Simulation summary

We ran r2SCAN+rVV10 on KSmSiSe4 [P2_1] and found that its electron mass (along b) is 0.68 m_e, its electron mass (at 3° from a) is 0.96 m_e and its electron mass (at 3° from the normal to the ab plane) is 12 m_e. When Fe2O3 (diiron trioxide) [Pna2_1] is calculated with r2SCAN+U, the computed non-polar reference's band gap is 2.36 eV. We ran r2SCAN, for the best-conducting or the mean polarisation on Ca3YO4 [R-3m] and found that its photon energy at which transitions between bands give an ε2 of 1 for the best-conducting or the mean polarisation is 1.18 eV and its energy of the lowest plasmon for the best-conducting or the mean polarisation is 2.21 eV. We ran r2SCAN+rVV10 with HSE06 band edges on hexagonal WS2 (0001) grown on cubic GaN (110), coincidence cell 3 and found that its valence offset (film less substrate) is 0.969 eV and its conduction offset (film less substrate) is -0.531 eV. When Pu2Ti2O5S2 [I4/mmm] is calculated with r2SCAN meta-GGA, the absorption of a small sphere in water (400 to 700 nm) is 4.3 μm²/μm³ and the absorption of a small sphere in water (700 to 1350 nm) is 7.4 μm²/μm³. When Cs4(O2)6Br [Im-3] is calculated with r2SCAN meta-GGA, the energy of formation is -0.72 eV per atom. We ran r2SCAN meta-GGA on Ni3CuBe2 [P4/mmm] and found that its states at the Fermi level per eV per atom of its element (Ni 3d) is 0.39 and its states at the Fermi level per eV per atom of its element (Cu 3d) is 0.15. We ran DFT-LDA on MgGeTe2 [R-3m] (remark: doubtful: it includes the strain energy of another functional's geometry) and found that its energy of formation is -0.43 eV per atom.